Q: What does N12 give for As1 Fe4 Sb1 in Imma (remark: doubtful: it relaxed to a cell whose proportions differ from the given one's by over 8%)?
A: The unit-cell volume is 310.9 Å³ and the number of formula units Z is 4.

Q: What does optPBE-vdW give for C₂₈H₁₈N₂O₂ in P2₁/c?
A: The volume of the conventional unit cell is 963.4 Å³ and the number of formula units Z is 2.

Q: What does r2SCAN give for H6 Ni5 Th1 in P3m1?
A: The cell volume V (Z = 1) is 99.96 Å³.

Q: What does PET-MAD-S 1.6 (machine-learned potential) give for InN in F-43m?
A: The unit cell volume (Z = 4) is 124.8 Å³.

Task: estimate the r2SCAN+rVV10 result for Bi2 Cu1 Y1 in P4/nmm.
Answer: unit cell volume (Z = 2) 194.1 Å³

Q: What does PBE give for Nb3Au in Pm-3n?
A: The unit cell volume (8 atoms) is 143.2 Å³.

Q: What does r2SCAN+U give for Bi3FeMo2O12 in C2/c?
A: The cell volume V is 995.8 Å³ and the number of atoms in the cell is 72.

Task: estimate the PET-OMat-S (machine-learned potential) result for Al2 Ga3 N6 Sc1 in Cm.
Answer: unit-cell volume (24 atoms) 283.8 Å³ and volume per atom 11.83 Å³